At the PBEsol+DMFT level, ordered CoGa0.8Al0.2(101) [P4/mmm] (film thickness 8.3 Å) shows an electronic heat capacity coefficient γ of 9.160 mJ/(mol K²). According to PBEsol+DMFT, Ta5Mn4Fe [P4/mmm] has an electronic heat capacity coefficient γ of 13.41 mJ/(mol K²). According to PBEsol+DMFT, FeIr3 [P4/mmm] has an electronic heat capacity coefficient γ of 14.244 mJ/(mol K²). At the PBEsol+DMFT level, La2NiSb [Pnma] (-2% uniaxial strain along [001]) shows an electronic heat capacity coefficient γ of 9.432 mJ/(mol K²). At the PBEsol+DMFT level, Co2ZnSi(110) [Fm-3m] (film thickness 3.9 Å) shows an electronic heat capacity coefficient γ of 27.644 mJ/(mol K²). According to PBEsol+DMFT, LaRuC2 [Cmcm] (strained +4.5% in shear between [001] and [100]) has an electronic heat capacity coefficient γ of 5.812 mJ/(mol K²). According to PBEsol+DMFT, Hf3NbN4 [Fmmm] has an electronic heat capacity coefficient γ of 6.128 mJ/(mol K²). At the PBEsol+DMFT level, VSe2 [R-3m] shows an electronic heat capacity coefficient γ of 13.119 mJ/(mol K²). According to PBEsol+DMFT, HfZrTi2Ge2 [P4mm] (1:1 superlattice) has an electronic heat capacity coefficient γ of 14.484 mJ/(mol K²). At the PBEsol+DMFT level, Ti3Ag3Au [Cmmm] shows an electronic heat capacity coefficient γ of 23.198 mJ/(mol K²). According to PBEsol+DMFT, LiRh2Ge [Fm-3m] has an electronic heat capacity coefficient γ of 2.712 mJ/(mol K²). According to PBEsol+DMFT, MnCoB2 [Pmc21] has an electronic heat capacity coefficient γ of 17.016 mJ/(mol K²). At the PBEsol+DMFT level, CaNi4Ga6 [P-6m2] shows an electronic heat capacity coefficient γ of 11.36 mJ/(mol K²). According to PBEsol+DMFT, PdNi3 [P63/mmc] has an electronic heat capacity coefficient γ of 121.24 mJ/(mol K²). According to PBEsol+DMFT, Ta3NbHf2C6 [P3m1] has an electronic heat capacity coefficient γ of 7.91 mJ/(mol K²). At the PBEsol+DMFT level, La2Ni2Au [Cmmm] (biaxial ε_∥ = -2.4%, (001) plane) shows an electronic heat capacity coefficient γ of 11.545 mJ/(mol K²). At the PBEsol+DMFT level, Mo2Ru7Co3 [Pm] shows an electronic heat capacity coefficient γ of 30.65 mJ/(mol K²). Measurements on CoSi (P213) find a Sommerfeld coefficient of 1.3 mJ/(mol K²). According to PBEsol+DMFT, CoSi [Pnma] has an electronic heat capacity coefficient γ of 5.162 mJ/(mol K²). At the PBEsol+DMFT level, L12 NbAl3 shows an electronic heat capacity coefficient γ of 5.548 mJ/(mol K²). At the PBEsol+DMFT level, ordered Hf0.5Zr0.5Ni2 [F-43m] shows an electronic heat capacity coefficient γ of 6.813 mJ/(mol K²). At the PBEsol+DMFT level, HfZr3V4Sn4 [Amm2] shows an electronic heat capacity coefficient γ of 26.48 mJ/(mol K²). According to PBEsol+DMFT, NdCuO3 [Pm-3m] has an electronic heat capacity coefficient γ of 3.205 mJ/(mol K²). According to PBEsol+DMFT, NbMoTi6 [P4/mmm] has an electronic heat capacity coefficient γ of 36.528 mJ/(mol K²). At the PBEsol+DMFT level, HfPdCuGe2 [I-4m2] shows an electronic heat capacity coefficient γ of 3.180 mJ/(mol K²). According to PBEsol+DMFT, Ti5CrRh4(110) [P4/mmm] (film thickness 4.2 Å) has an electronic heat capacity coefficient γ of 38.88 mJ/(mol K²). According to PBEsol+DMFT, Co4PtFe4 [I4/mmm] has an electronic heat capacity coefficient γ of 120.33 mJ/(mol K²). At the PBEsol+DMFT level, RhGa4(001) [P-421c] (film thickness 13.0 Å) shows an electronic heat capacity coefficient γ of 4.245 mJ/(mol K²). According to PBEsol+DMFT, Co3Si(101) [I4/mcm] (film thickness 8.0 Å) has an electronic heat capacity coefficient γ of 51.12 mJ/(mol K²). At the PBEsol+DMFT level, CoPt2Cu2Al [Fmm2] (at 3 GPa) shows an electronic heat capacity coefficient γ of 28.218 mJ/(mol K²). According to PBEsol+DMFT, Zr5NiPt2 [P-4m2] has an electronic heat capacity coefficient γ of 18.608 mJ/(mol K²). At the PBEsol+DMFT level, RuCoSi [P4/nmm] shows an electronic heat capacity coefficient γ of 13.923 mJ/(mol K²). According to PBEsol+DMFT, Ti3S4Te2 [P-3m1] has an electronic heat capacity coefficient γ of 9.117 mJ/(mol K²).